[r2SCAN+rVV10] Sc4Ga2O (space group I4/mmm): unit cell volume (14 atoms) = 256.3 Å³
[SevenNet-0+D3(BJ) (machine-learned potential)] InGaS2 (space group #187): unit-cell volume = 189.6 Å³, number of formula units Z = 2
[PBEsol] Pb3ZrSn2O9 (space group Cmmm): cell volume V = 413.9 Å³, number of formula units Z = 2
[HSE06] Na2Zn3Cd5P2As4 (space group #42): cell volume (64 atoms) = 1502 Å³
[r2SCAN] Zr3ScAg4 (space group I4mm): unit cell volume (16 atoms) = 319.5 Å³
[PBEsol] Ta2CoIrGe2 (space group #35): unit cell volume = 411.9 Å³, number of atoms in the cell = 24
[r2SCAN+rVV10] BaPdAs2 (space group Cmcm): cell volume = 372.2 Å³, number of formula units Z = 4
[r2SCAN] B-type Sm2O3: unit cell volume (30 atoms) = 448.8 Å³